compound	symmetry	theory	absorption of a small sphere in water (400 to 700 nm) [μm²/μm³]	absorption of a small sphere in water (700 to 1350 nm) [μm²/μm³]
Ni6SbTe2	I4mm	DFT-r2SCAN	24	5.4
NbHfSe4	C2/m	r2SCAN+rVV10	17	7.0
La8IrPt3Te4	R-3m	r2SCAN+rVV10	8.1	13
Ag3ZnIn2	C2/c	DFT-r2SCAN	9.0	2.8
LaTe	P6_3/mmc	r2SCAN+rVV10	10	20
Sc4BiN2S	P-6m2	DFT-r2SCAN	25	4.9
Hf4GaS8	F-43m	DFT-r2SCAN	4.8	23
Ga4Ag2Y3	C2/m	DFT-r2SCAN	17	4.5
NiCo	I4_1/amd	DFT-r2SCAN	12	3.8
Ca2Ir2GaAl3	Cm	DFT-r2SCAN	25	6.1
Mn2BaC2	I4/mmm	DFT-r2SCAN	18	4.8
BaPd2Si	P63/mmc	DFT-r2SCAN	33	4.2
Pt6Sr2BP	R-3m	DFT-r2SCAN	21	5.4
Ag4Rb3Br9	R-3m	r2SCAN+rVV10	3.7	26
Pt3PdHf2	Pmc2_1	DFT-r2SCAN	12	3.6
RhScY	Pnma	DFT-r2SCAN	15	5.5
IrFe	I4_1/amd	DFT-r2SCAN	8.0	2.5
GaPtNiTi	F-43m	DFT-r2SCAN	10	6.6
Al5Ni2Ca	Immm	DFT-r2SCAN	14	6.1
Ga2Rh6B	Fm-3m	DFT-r2SCAN	14	4.5
Cu3As	Pm-3m	DFT-r2SCAN	19	5.5
In3RhSc3Si2	P-62m	DFT-r2SCAN	9.9	4.1
In2Ca3Ge3	Cmcm	DFT-r2SCAN	11	4.3
Sc4BiN3	P6_3/mmc	DFT-r2SCAN	27	7.0
MgIn4Sn3	Immm	DFT-r2SCAN	5.4	1.4
beta-Mo2N	-	DFT-r2SCAN	8.5	4.9
ordered Ta2.5Nb2.5Ir	C2/m	DFT-r2SCAN	12	3.2
AgCu3	C2/c	DFT-r2SCAN	31	0.83
AlRhHf	P-62m	DFT-r2SCAN	12	5.8
Ag6Mg2Ca3	Im-3m	DFT-r2SCAN	38	2.7
La2Cu5Al12	R-3m	DFT-r2SCAN	11	3.0
Ni3Ir	Pm-3m	DFT-r2SCAN	11	3.0